Simulation summary

We ran DFT-LDA on MgZrTiO5 [#38] (+1.5% shear, axes [100] and [010]) and found that its computed bandgap energy is 2.93 eV.

We ran r2SCAN meta-GGA on NbSiC2 [#115] and found that its density ρ is 4.909 g/cc, its nearest-neighbor distance averaged over all atoms is 1.968 Å, its unit-cell parameter a is 3.229 Å, its lattice constant c is 9.409 Å and its average distance from the Nb site to its 4 nearest neighbors is 2.076 Å.

We ran DFT (PBEsol) on TaNbN [#129] and found that its electronic density of states near the Fermi level (within about 0.2 eV) is 0.549 states/eV per atom, its modulus of rigidity (Hill average) is 117.9 GPa, its Young's modulus (Voigt–Reuss–Hill average) is 309.1 GPa, its single-crystal elastic constant C11 is 459.6 GPa, its single-crystal elastic constant C12 is 185.2 GPa and its single-crystal elastic constant C13 is 188.2 GPa.

We ran r2SCAN+rVV10 on ScCrF5 [#15] (remark: the magnetic order is undecided) and found that its magnetic moment is 0.57 μ_B/atom.

We ran r2SCAN meta-GGA on Sr2ThMn2As4 [#166] and found that its atomic volume is 26.1 Å3/atom.

We ran r2SCAN meta-GGA on Ba2Cu3P4 [Ibam] and found that its atomic volume is 19.9 Å3/atom.

When vacancy-ordered double perovskite potassium hexachloropalladate is calculated with r2SCAN+rVV10, the computed Eg (direct) is 1.25 eV.

We ran r2SCAN+rVV10 on BaSrTi2O6 [Cm] and found that its magnetic moment is 0.00 μ_B/atom.

When Cr3Si-type Nb3Sb (-3.6% uniaxial deformation along [001]) is calculated with PET-MAD-S 1.6 (machine-learned potential), the total energy per atom referenced to zero strain is 20.33 meV/atom and the uniaxial stress (+ tensile, − compressive) is -10.15 GPa.

We ran DFT (PBE) on MnHf(BO3)2 [#148] and found that its atomic volume is 10.6 Å3/atom.

We ran TPSS on B4 magnesia and found that its me* is 0.35 m0.

When ScIrGe [Pnma] is calculated with r2SCAN meta-GGA, the r.m.s. velocity on the Fermi surface is 2.93 10⁵ m/s.

We ran HSE06 hybrid DFT on ZrI2Br [#38] and found that its atomic volume is 44.8 Å3/atom.

We ran r2SCAN+D4 on scandium oxybromide [#63] and found that its magnetic moment is 0.00 μ_B/atom.

We ran GFN1-xTB (tight binding) on zinc-blende AlP [F-43m] (+1.6% biaxial strain in the (110) plane) and found that its atomic volume is 22.0 Å3/atom.

We ran DFT (PBE) on TaAgCuAl [P4mm] and found that its electronic density of states near the Fermi level (within about 0.2 eV) is 0.308 states/eV per atom and its ⟨vF⟩ is 6.184 10⁵ m/s.

We ran r2SCAN meta-GGA on PrRh3B2 [#191] and found that its density ρ is 9.62 g/cc, its energy relative to the most stable decomposition products is 19 meV/atom and its density of states at the Fermi level is 0.43 per eV per atom.

We ran r2SCAN meta-GGA on Pb2GeF6 [P31m] and found that its formation enthalpy is -2.40 eV atom⁻¹.

We ran r2SCAN meta-GGA on BiCu2BS4 [#121] and found that its computed bandgap energy is 0.00 eV.

When Sn6Ge3Si [#160] is calculated with GFN1-xTB (tight binding), the lowest optical-branch frequency at the BZ center (negative for an imaginary mode) is 11.46 1/cm.

When TlBiCdTe3 [P63mc] is calculated with r2SCAN+rVV10, the formation enthalpy is -0.37 eV atom⁻¹.

When Ag2TaNbO6 [#12] is calculated with r2SCAN meta-GGA, the atomic volume is 14.3 Å3/atom.

We ran HSE06 hybrid DFT on Hg3W7As2S12 [#174] and found that its computed Eg (direct) is 1.63 eV, its density ρ is 4.76 g/cc and its energy relative to the most stable decomposition products is 30 meV/atom.

When the (110) surface of tantalum tetratelluride [#124] (d_slab = 9.4 Å) is calculated with DFT (PBE), the nearest-neighbor distance averaged over all atoms is 2.855 Å, the slab thickness d between the centres of the outermost atoms is 8.458 Å and the separation of the closest pair of atoms is 2.828 Å.